{"formula": "EuAlTaO5", "sg": "C2/c", "xc": "r²SCAN", "splitting between the top valence band and the next same-spin band [eV]": 0.00}
{"formula": "CsAgF5", "sg": "Immm", "xc": "r²SCAN", "splitting between the top valence band and the next same-spin band [eV]": 0.74}
{"formula": "Co3(PO4)4", "sg": "P21/c", "xc": "r²SCAN+U", "splitting between the top valence band and the next same-spin band [eV]": 0.00}
{"formula": "CaMoSbO6", "sg": "C2/c", "xc": "r²SCAN+U", "splitting between the top valence band and the next same-spin band [eV]": 0.00}
{"formula": "Ca3PuN4", "sg": "P2/c", "xc": "r²SCAN", "splitting between the top valence band and the next same-spin band [eV]": 0.04}
{"formula": "CsCeZn2Br8", "sg": "R-3", "xc": "r²SCAN+U", "splitting between the top valence band and the next same-spin band [eV]": 0.30, "energy separation between the spin-up and spin-down valence-band maxima [eV]": 0.30}
{"formula": "Rb3AgF7", "sg": "P4/mbm", "xc": "r²SCAN", "splitting between the top valence band and the next same-spin band [eV]": 0.00}
{"formula": "Na2ScTiS4", "sg": "P2/m", "xc": "r²SCAN", "splitting between the top valence band and the next same-spin band [eV]": 1.73}